- Ag1 As1 Ga2 S2 (P$\bar{4}$m2), bands: hse06, direction: fastest, kelvin: 300, field: 100, length: 50, height: 0.77: ensemble Monte Carlo (on r²SCAN's valleys corrected by HSE06, with an input set by hand) (remark: with an input chosen by hand) peak electron drift velocity 1.98 10⁷ cm/s, field E at which electron v$_d$ reaches 90% of v$_{max}$ 19 kV/cm, threshold field E$_{th}$ for peak electron velocity 25 kV/cm, electron drift velocity reduction from E$_{peak}$ to 2E_peak 29 %, drift velocity of electrons in an electric field of 100 kV/cm 0.97 10⁷ cm/s, average carrier energy for electrons under a 100 kV/cm applied field 0.791 eV
- ordered Hg$_{0.4}$Cd$_{0.4}$Zn$_{0.2}$Te (I$\bar{4}$m2): ensemble Monte Carlo (on r²SCAN's valleys corrected by HSE06) peak electron drift velocity 1.63 10⁷ cm/s, field E at which electron v$_d$ reaches 90% of v$_{max}$ 5.3 kV/cm, Monte Carlo electron mobility along the field 3100 cm²/(V s), electron ⟨v⟩ over the first 50 nm travelled at F = 100 kV/cm 4.98 10⁷ cm/s
- Al1 As3 In4 Li2 Se4 (I$\bar{4}$m2), bands: hse06, direction: fastest, kelvin: 300, field: 100, length: 50: ensemble Monte Carlo (on r²SCAN's valleys corrected by HSE06) peak electron drift velocity 2.05 10⁷ cm/s, field E at which electron v$_d$ reaches 90% of v$_{max}$ 16 kV/cm, threshold field E$_{th}$ for peak electron velocity 22 kV/cm, electron drift velocity reduction from E$_{peak}$ to 2E_peak 31 %, drift velocity of electrons in an electric field of 100 kV/cm 0.85 10⁷ cm/s, average carrier energy for electrons under a 100 kV/cm applied field 0.834 eV